Task: estimate the r2SCAN+rVV10 result for Li3AlF6 in Pna21.
Answer: net magnetization 0.00 μ_B/atom